Computed values

PBE predicts that hafnium oxysulfide (HfOS) (P2_13) has a conventional cell volume of 185.5 Å³, a number of atoms in the cell of 12 and a volume per atom of 15.46 Å³.
HSE06 predicts that FeIr3 (Fmmm) (remark: doubtful) has a unit cell volume of 220.3 Å³ and a number of atoms in the cell of 16.
r2SCAN+rVV10 predicts that La2InSi2 (P4/mbm) has a cell volume (Z = 2) of 252.0 Å³ and a volume per atom of 25.20 Å³.
PBE gives Li4BO2I3 (P21) a conventional cell volume (Z = 2) of 539.6 Å³.
MS2 predicts that AlLaO6Sc2 (R3) has a unit cell volume (hexagonal axes, 30 atoms) of 345.7 Å³ and a volume per atom of 11.52 Å³.
r2SCAN gives Nb13O33 (C2) a cell volume V of 1281 Å³ and a number of formula units Z of 2.
r2SCAN predicts that Hf2Ni3Si4 (Cmce) has a cell volume (Z = 4) of 477.4 Å³ and a volume per atom of 13.26 Å³.
PBEsol predicts that Ag2Nb(S2)(P2S6) (Pnma) has a conventional cell volume of 2150 Å³ and a number of formula units Z of 8.
PBEsol predicts that SiGe4C3 (I-42m) has a cell volume V (16 atoms) of 225.5 Å³.
r2SCAN+rVV10 predicts that LiUO2(BO3) (P1) has a cell volume V of 94.00 Å³ and a number of atoms in the cell of 8.
MACE-MPA-0 (machine-learned potential) predicts that Ta2S5 (Pmmn) (remark: doubtful: it relaxed to a cell whose proportions differ from the given one's by over 8%) has a unit-cell volume (14 atoms) of 425.3 Å³.
r2SCAN predicts that NbFe3B2 (Cmmm) has a cell volume of 122.6 Å³, a number of formula units Z of 2 and a volume per atom of 10.22 Å³.
HSE06 predicts that La3Sb2S (P-3m1) has a unit cell volume of 188.7 Å³ and a number of formula units Z of 1.
r2SCAN gives BRe2Si (Cmcm) a unit cell volume (16 atoms) of 186.9 Å³.
rVV10 predicts that BiCl6Cr (C2) has a unit-cell volume of 430.0 Å³ and a number of atoms in the cell of 16.
r2SCAN predicts that Co2FeGe (P4/mmm) has a conventional cell volume of 46.64 Å³ and a number of atoms in the cell of 4.